Crystal & Space group & Theory & Result \\
\hline
Cs3KTc2O8 & C2/m & DFT-r2SCAN & magnetic moment per formula unit 2.00 μB \\
Ag1 Au1 Br6 Cs2 & I4/mmm & r²SCAN+rVV10 & net moment m per formula unit 0.00 Bohr magnetons \\